MACE-MPA-0+D3(BJ) (machine-learned potential) predicts that GaCu2BS4 (I-4) has a volume of the conventional unit cell of 255.9 Å³ and a number of formula units Z of 2.

DFT (PBEsol) gives RhAsS (Pmn2_1) a conventional cell volume (6 atoms) of 98.71 Å³ and a volume per atom of 16.45 Å³.

hybrid DFT (HSE06) gives Nb2C (P-3m1) a unit cell volume (3 atoms) of 41.68 Å³.

r2SCAN+rVV10 gives W4NaSi9P15 (P-3m1) a unit cell volume of 1140 Å³ and a number of atoms in the cell of 58.

DFT (r2SCAN) predicts that Al5AuLa (P4/mmm) has a volume of the conventional unit cell of 140.6 Å³, a number of atoms in the cell of 7 and a volume per atom of 20.09 Å³.

PBE+D3(BJ) predicts that NiO2 (R-3m) has a cell volume (hexagonal axes) of 98.22 Å³, a number of formula units Z of 3 and a volume per atom of 10.91 Å³.

PET-OMat-S (machine-learned potential) predicts that InCuPtHf (P4_222) has a cell volume V of 287.9 Å³, a number of atoms in the cell of 16 and a volume per atom of 17.99 Å³.

r2SCAN+D3(BJ) gives BiGa3Se6 (Pm) a cell volume V (Z = 1) of 256.4 Å³.

DFT (LDA) gives Sr6N2BiSb (Fm-3m) a volume of the unit cell of 1054 Å³, a number of atoms in the cell of 40 and a volume per atom of 26.35 Å³.

r2SCAN+U gives VTaZrO6 (P4_2nm) a conventional cell volume of 210.4 Å³ and a number of formula units Z of 2.

GFN1-xTB (tight binding) gives PbSi5C6 (P-4m2) a unit cell volume of 145.2 Å³ and a number of formula units Z of 1.

DFT (PBEsol) gives inverse Heusler Mn2RuSn (F-43m) (remark: doubtful: the cells may be in different spin or electronic states, so their differences needn't come from the stated change) a cell volume of 232.0 Å³ and a number of atoms in the cell of 16.

MACE-MPA-0 (machine-learned potential) predicts that TiAg2Cs2Te4 (C222) has a cell volume of 674.6 Å³, a number of formula units Z of 2 and a volume per atom of 37.48 Å³.

PBE0 gives rutile-type PdF2 a cell volume V (Z = 2) of 85.20 Å³.

HISS gives B11 TiAg (P4/nmm) a volume of the unit cell (4 atoms) of 68.92 Å³.

r2SCAN+rVV10 gives chalcopyrite MgGeSb2 a cell volume V of 496.8 Å³, a number of atoms in the cell of 16 and a volume per atom of 31.05 Å³.

DFT (r2SCAN) gives Zr3AgAl3Si2 (P-62m) a unit cell volume (Z = 1) of 156.0 Å³.

optB86b-vdW gives Y4P3 (R-3m) a cell volume (hexagonal axes) of 515.8 Å³ and a number of atoms in the cell of 21.

DFT (r2SCAN) predicts that Pt3Ta2 (Fmmm) has a cell volume V of 320.0 Å³ and a number of formula units Z of 4.

r2SCAN+rVV10 gives PdNi3Sb3 (P-3m1) a unit cell volume of 234.2 Å³ and a number of atoms in the cell of 14.

EAM (force field) gives Al3W (I4/mmm) a cell volume V (8 atoms) of 134.5 Å³ and a volume per atom of 16.81 Å³.

PET-OMAD-S (machine-learned potential) predicts that KI (Fm-3m) has a volume of the unit cell (8 atoms) of 343.9 Å³.

DFT (r2SCAN) gives half-Heusler SnNiHf a unit-cell volume (Z = 4) of 224.4 Å³ and a volume per atom of 18.70 Å³.

DFT (r2SCAN) gives AuRhO2 (R-3m) a unit-cell volume (hexagonal axes, 12 atoms) of 152.9 Å³ and a volume per atom of 12.74 Å³.

PET-OMat-S (machine-learned potential) predicts that Co2CaSi2 (I4/mmm) has a unit cell volume (10 atoms) of 150.4 Å³.

optPBE-vdW gives Bi2CoO6 (P-31m) a unit-cell volume (9 atoms) of 117.0 Å³.

DFT (r2SCAN) gives AlZn2LiSe4 (I-42m) a cell volume V (16 atoms) of 364.8 Å³ and a volume per atom of 22.80 Å³.

r2SCAN+rVV10 predicts that TiPb3O5 (P1) has a unit-cell volume of 156.6 Å³ and a number of formula units Z of 1.

DFT (PBEsol) predicts that HfTiGe2Si2 (C2) has a volume of the unit cell of 187.2 Å³, a number of formula units Z of 2 and a volume per atom of 15.60 Å³.

DFT (PBEsol) predicts that SnCd2SiO6 (Fm-3m) has a cell volume of 433.0 Å³, a number of formula units Z of 4 and a volume per atom of 10.83 Å³.

GFN1-xTB (tight binding) gives Ga2AlInAs3Sb (Pmm2) a volume of the conventional unit cell of 197.0 Å³ and a number of atoms in the cell of 8.

rev-vdW-DF2 predicts that IrLi2Br2Cl4 (P-1) has a unit cell volume of 195.1 Å³ and a number of atoms in the cell of 9.